Crystal & Symmetry & System & Functional & Remark & Result \\
\hline
Mo$_{3}$Si/InGaAs$_{2}$(110) stack & - & - & r²SCAN with HSE06 band edges & this method failed a lab check: a barrier's change between two contacts on one III–V crystal; this method failed a lab check: a barrier's change between two nitrides or other such compounds on Si or Ge & Φ$_{Bn}$ -0.16 eV; Φ$_{Bp}$ 0.68 eV \\
Ba$_{2}$RhN & P4/mmm & - & r²SCAN+rVV10 & - & σ$_{abs}$/V for a small spherical nanoparticle in water at λ = 400–700 nm 33 μm²/μm³; σ$_{abs}$/V for a small spherical nanoparticle in water at λ = 700–1350 nm 6.7 μm²/μm³ \\
TiCu5 & Cmmm & - & r²SCAN & - & ħω_p 3.99 eV; √⟨v_F²⟩ 3.22 ×10⁵ m/s; bulk resistivity × electron mean free path 11.1 ×10⁻¹⁶ Ω m²; lowest Drude plasma frequency 2.91 eV; max. plasma freq. 4.93 eV; best-axis ρλ 7.38 ×10⁻¹⁶ Ω m² \\
PbCu$_{2}$O$_{2}$ & I4$_{1}$/amd & - & PBEsol & without LO-TO splitting & top zone-centre optical mode 602 cm⁻¹ \\
Ti15CrC8 & R3m & - & PBEsol & - & volume per atom 12.8 A^3/atom \\
SrMg$_{2}$Pt$_{4}$Ge$_{4}$ & I-42m & - & r²SCAN & - & 5d orbital population per Pt atom (occupied states) 9.1; Pt 5d-band center vs. E$_{F}$ (occupied states) -4.21 eV; 4s orbital population per Ge atom (occupied states) 1.6; Ge 4s-band center vs. E$_{F}$ (occupied states) -9.19 eV; 4p orbital population per Ge atom (occupied states) 3.1; Ge 4p-band center vs. E$_{F}$ (occupied states) -3.77 eV \\
FrNbN2 & Fd-3m & - & PBEsol & - & lowest Γ-point phonon frequency excluding acoustic modes (imaginary reported as negative) -92.38 cm⁻¹ \\
Zr4In2CN & P-3m1 & - & r²SCAN & - & Fermi-level density of states 0.34 per eV per atom \\
K$_{2}$LiRhH$_{6}$ & P-3m1 & - & r²SCAN & - & modulus of the lithium nuclear quadrupole coupling e²Qq/h 0.299 MHz; highest nuclear quadrupole resonance frequency of lithium 0.150 MHz; V$_{zz}$ at the Rh nucleus 1.26 ×10²¹ V/m²; asymmetry parameter of the electric field gradient at Rh 0.00; V$_{zz}$ at the H nucleus 0.97 ×10²¹ V/m²; asymmetry parameter of the electric field gradient at H 0.16 \\
Ba$_{3}$BiP & Pnma & - & r²SCAN+rVV10 shifted to the HSE06 gap & - & static refractive index n(0) 2.85; electronic part of the relative permittivity (ε$_{el}$) 8.13; refractive index n (λ = 589 nm) 3.93; long-wavelength birefringence 0.103; birefringence value (Δn) at λ = 589 nm 0.298; direct absorption onset at α = 1 μm⁻¹ 1.45 eV \\
YScSb2 & R-3m & - & r²SCAN+rVV10 & metallic, and in good metals electrons carry most of the heat & ratio of bulk modulus to shear modulus 1.68; P-wave velocity V$_{P}$ 4.64 km s⁻¹; shear wave velocity 2.67 km s⁻¹; average speed of sound 2.97 km s⁻¹; Debye characteristic temperature 294 K; κ$_{min}$ 0.61 W m-1 K-1 \\
NiRhAs$_{6}$(1 0 0) & C2/m & treated as non-magnetic & r²SCAN+rVV10 & - & work function Φ 5.13 eV \\
Fe$_{4}$PdPt$_{5}$ & P4/mmm & - & r²SCAN & - & log-log slope of magnetic moment versus volume 0.42; bulk modulus (K) 216 GPa \\
YSc$_{4}$N$_{5}$ & R-3m & under uniaxial strain of +2% in the [1-100] direction & r²SCAN & - & average lateral strain -0.361 % \\
α-P$_{3}$N$_{5}$ & C2/c & Cu$_{\mathrm{i}}$, μ$_{i}$ fixed by the host's decomposition phases & r²SCAN with HSE06 band edges & - & formation energy ΔE$_{f}$ with the Fermi level at the center of the bandgap 2.92 eV \\
ScAl$_{3}$ & P6$_{3}$/mmc & - & r²SCAN & - & a-axis resistivity at 300 K 16 uOhm cm; electrical resistivity along the c axis at 300 K 18 uOhm cm \\